| Formula | Space group | Method | Result |
|---|---|---|---|
| Zr2CoAs2 | P63/mmc | r2SCAN | unit cell volume 174.2 Å³; number of formula units Z 2 |
| NbMoAl6 | Cmmm | r2SCAN | unit cell volume (Z = 2) 244.4 Å³; volume per atom 15.27 Å³ |
| Hf2CN | Pmma | rev-vdW-DF2 | unit cell volume (Z = 2) 95.67 Å³ |
| alpha-ditungsten carbide | P-3m1 | PBEsol | unit cell volume (3 atoms) 37.13 Å³ |